First-principles data

PBEsol+DMFT gives Al2 Ru1 W1 in Amm2 a γ of 8.496 mJ/(mol K²).
PBEsol+DMFT gives Ga1 Hf1 In1 Ti1 in P4mm a γ of 8.420 mJ/(mol K²).
PBEsol+DMFT gives a (100)-oriented surface of Fe2 La1 N1 P1 in Cmcm (d_slab = 3.7 Å) a γ of 22.495 mJ/(mol K²).
PBEsol+DMFT predicts that Ti2WAl in P4/mmm has a γ of 6.000 mJ/(mol K²).
PBEsol+DMFT gives a (001)-oriented surface of Co1 Cr3 in Cmcm (d_slab = 8.0 Å) a γ of 38.344 mJ/(mol K²).
PBEsol+DMFT gives ε-CoSi a γ of 0.996 mJ/(mol K²). In experiments on it, the Sommerfeld coefficient is 1.3 mJ/(mol K²).
PBEsol+DMFT predicts that Pt2 Ti3 V3 in R32 has a γ of 17.952 mJ/(mol K²).
PBEsol+DMFT gives TiMn2Ga in Fm-3m (-1.2% biaxial strain in the (001) plane) a γ of 61.00 mJ/(mol K²).
PBEsol+DMFT predicts that C3 Mo2 Ta2 in C2/m has a γ of 7.252 mJ/(mol K²).
PBEsol+DMFT predicts that Hf2 Ni1 Zr1 in P4/mmm has a γ of 8.576 mJ/(mol K²).
PBEsol+DMFT predicts that ScTi2PtN in I4/mcm has a γ of 5.170 mJ/(mol K²).
PBEsol+DMFT gives Co4 P2 Rh1 Sr1 in Immm a γ of 27.232 mJ/(mol K²).
PBEsol+DMFT gives Y2Ti2Rh3 in R-3m a γ of 11.711 mJ/(mol K²).
PBEsol+DMFT gives Zr3VIn2C2 in P3m1 a γ of 9.320 mJ/(mol K²).
PBEsol+DMFT predicts that Fe1 Hf3 Ir2 in P4/mmm (ε_biax = -1.2% in the (001) plane) has a γ of 24.570 mJ/(mol K²).
PBEsol+DMFT gives Co1 Ge2 N2 S2 in C2/m (pressure: 2 GPa) a γ of 9.702 mJ/(mol K²).
PBEsol+DMFT predicts that As2 La1 Ni2 in I4/mmm (ε_biax = -0.75% in the (001) plane) has a γ of 7.095 mJ/(mol K²).
PBEsol+DMFT gives PtFeP2 in P21/m a γ of 8.880 mJ/(mol K²).
PBEsol+DMFT gives Ir1 Pd8 in I4/mmm a γ of 41.013 mJ/(mol K²).
PBEsol+DMFT predicts that Ru1 W1 in Pmma has a γ of 4.598 mJ/(mol K²).
PBEsol+DMFT predicts that Ag1 Cu2 Ru3 in P3m1 has a γ of 23.112 mJ/(mol K²).
PBEsol+DMFT gives In3 V1 Zr2 in R-3m a γ of 35.952 mJ/(mol K²).
PBEsol+DMFT gives MnFe6 in C2/m (+3% uniaxial strain along [010]) (remark: not the ground state) a γ of 58.114 mJ/(mol K²).
PBEsol+DMFT gives TiAgZnIn in P4mm a γ of 8.132 mJ/(mol K²).